DFT results

When Na2USnTe4 (#10) is calculated with r2SCAN+rVV10 shifted to the HSE06 gap, the theoretical onset above band gap is 0.52 eV, the onset of direct absorption at 10 per μm is 2.13 eV, the direct absorption at 589 nm is 9.3 per μm and the efficiency of an ideal solar cell 0.5 μm thick by direct absorption is 18.4 %. When MgCd3Ge2 (#224) is calculated with DFT-r2SCAN, the energy of formation is -0.02 eV/atom. We ran r2SCAN+rVV10 on Na2PaBr6 (#136) and found that its theoretical least direct gap is 1.26 eV and its theoretical band gap with spin-orbit coupling is 1.03 eV. We ran r2SCAN+U on Ni4Ta2O9 (#165) (300 K) and found that its frequency below which heat is carried in 100 nm grains (50%) is 73 cm-1 and its frequency below which heat is carried in 100 nm grains (90%) is 190 cm-1. When chalcopyrite CdSnAs2 (I-42d) is calculated with PET-OMat-S (machine-learned potential), the lowest optical phonon at the zone centre (negative if imaginary) is 32.15 cm⁻¹. We ran r2SCAN with spin–orbit coupling on K2PtAs2 (Cmcm) (remark: The undoped crystal's own electrons and holes change the coefficient by 10 μV/K or more up to 10¹⁸ per cm³ at 300 K, up to 10²⁰ at 600 K and up to 10²⁰ at 900 K, and the second set's often at heavier doping and lower temperature too. Those values hang on the gap, and on giving electrons and holes the same relaxation time. r2SCAN usually makes a gap too narrow. HSE06 gives these bands a gap of 0.86 eV) and found that its undoped conductivity over relaxation time (c, 300 K) is 0.042 ×10¹⁸ per Ω m s, its undoped conductivity over relaxation time (c, 600 K) is 2.5 ×10¹⁸ per Ω m s and its undoped conductivity over relaxation time (c, 900 K) is 10 ×10¹⁸ per Ω m s. When La8In (#12) is calculated with DFT-r2SCAN, the mean Bader basin volume (La) is 34.4 Å³ and the mean Bader basin volume (In) is 39.2 Å³. We ran DFT-r2SCAN on LaNi2Si2N (#139) and found that its field gradient Vzz (La) is 1.07 ×10²¹ V/m², its field gradient's asymmetry (La) is 0.00, its quadrupole coupling size (La) is 5.32 MHz, its highest NQR line (La) is 1.14 MHz, its field gradient Vzz (Ni) is -3.22 ×10²¹ V/m² and its field gradient's asymmetry (Ni) is 0.00. We ran DFT-r2SCAN on Cs2BiWO4(PO4) (Ibca) and found that its energy above hull is 0.0 meV/atom, its cohesive energy is 5.17 eV/atom, its density is 5.58 g/cm³ and its formation energy with spin-orbit coupling is -2.215 eV/atom. We ran DFT-HSE06 on C4H7ONICl (#2) and found that its theoretical least direct gap is 3.90 eV, its theoretical band gap with spin-orbit coupling is 3.80 eV and its theoretical least direct gap with spin-orbit coupling is 3.81 eV. When Na2Ag2SeTe (#187) is calculated with DFT-PBEsol (remark: without LO-TO splitting), the top optical phonon is 177 cm-1. We ran DFT-r2SCAN on Ag2TeS (#1) and found that its electrons per atom (filled shells, S 3p) is 4.7 and its band centre from the valence band top (filled shells, S 3p) is -3.50 eV. We ran DFT-r2SCAN on HfCuGe (#139) and found that its resistivity rise at 300 K is 0.36 % per K, its resistivity at 77 K is 1.9 μΩ cm, its resistivity of 8nm wire along best of three axes at 300 K is 29 μΩ cm, its current weighted mean free path at 300 K is 16 nm, its Drude lifetime at 300 K is 22 fs and its electronic thermal conductivity by Wiedemann Franz at 300 K is 61 W/(m K). We ran r2SCAN+U on Tl2MgCr3F12 (#166) and found that its spin polarisation of current is 100 %. When NaInSe2 (#166) is calculated with r2SCAN with spin–orbit coupling, the valence spin splitting is 0.00 meV, the valence spin splitting coefficient α is 0.00 eV Å, the conduction spin splitting is 0.00 meV and the conduction spin splitting coefficient α is 0.00 eV Å. We ran DFT-r2SCAN on LaYRu4P4 (#123) and found that its interband ε2 (3 eV) is 12 and its interband ε2 (5 eV) is 10. When a (20-3)-oriented Ti2V3C4 surface (#12) is calculated with DFT-r2SCAN, the surface energy is 2.08 J/m2. We ran r2SCAN+rVV10 on Ti2SiO6 (#2) and found that its density is 3.59 g/cm³, its energy above competing phases is 39 meV/atom and its cohesive energy is 6.76 eV/atom. When Zr5BiP2 (#140) is calculated with DFT-r2SCAN, the width of hyperbolic range is 0.00 eV and the mean interband ε2 from 800 to 2500 nm is 40. When La6Ir3O (#36) is calculated with DFT-r2SCAN, the states at the Fermi level is 0.67 per eV per atom. We ran DFT-r2SCAN on CaGe(SO4)3 (#161) and found that its rms displacement at 298 K (Ca, c) is 0.099 Å, its rms displacement at 298 K (Ca, perpendicular to c) is 0.092 Å, its rms displacement at 298 K (Ge, c) is 0.071 Å, its rms displacement at 298 K (Ge, perpendicular to c) is 0.070 Å, its rms displacement at 298 K (S, c) is 0.080 Å and its rms displacement at 298 K (S, perpendicular to c) is 0.075 Å. We ran DFT-r2SCAN on Ba2SiN2 (#64) and found that its mean phonon frequency (Ba) is 89 cm-1, its mean phonon frequency (Si) is 343 cm-1 and its mean phonon frequency (N) is 377 cm-1. We ran DFT-r2SCAN on La2NiPd3Ge4 (#115) and found that its absorption of a small sphere in water (400 to 700 nm) is 23 μm²/μm³ and its absorption of a small sphere in water (700 to 1350 nm) is 7.0 μm²/μm³. When Fe2RhIr6 (P-1) is calculated with DFT-r2SCAN, the elastic constant (C44) is 133 GPa, the elastic constant (C55) is 133 GPa, the elastic constant (C66) is 160 GPa, the elastic constant (C14) is 5.0 GPa, the elastic constant (C15) is 8.7 GPa and the elastic constant (C16) is -7.6 GPa. We ran r2SCAN+U on Sr2NiMoO6 (#14) and found that its distance to the next valence band of its spin is 0.00 eV. We ran DFT-HSE06 on NbGeP (#129) and found that its lowest optical phonon at the zone centre (negative if imaginary) is 113.2 cm⁻¹. We ran r2SCAN with HSE06 band edges on C on N's site in NaPO3NH3 (P63) (in equilibrium with the phases into which the crystal would decompose) and found that its formation energy with Fermi level in mid gap is 1.46 eV. We ran DFT-PBEsol on CuAl3P2Te2 (#115) and found that its volume is 23.5 Å³/atom. When v_Ba[0] in BaSn(PO4)2 (#12) (Ba-rich limit) is calculated with DFT-r2SCAN, the unrelaxed formation energy is 12.73 eV and the change of net moment is 2 μB. When Yb2IrIn8 (P4/mmm) is calculated with DFT-r2SCAN, the states at Fermi level with spin-orbit coupling is 0.51 per eV per atom. When CIPS (CuInP2S6) (Cc) is calculated with r2SCAN and r2SCAN+rVV10 (remark: signs depend on the cell's orientation), the Pockels coefficient (r13) is -0.27 pm/V, the Pockels coefficient (r21) is -0.18 pm/V, the Pockels coefficient (r11) is 0.12 pm/V and the Pockels coefficient (r62) is -0.11 pm/V. We ran r2SCAN+rVV10 shifted to the HSE06 gap on Rb4CeDy3S8 (#166) and found that its refractive index at long wavelengths is 2.00, its electronic permittivity is 4.00, its refractive index at 589 nm is 2.05, its birefringence at long wavelengths is 0.075, its birefringence at 589 nm is 0.086 and its Abbe number is 26.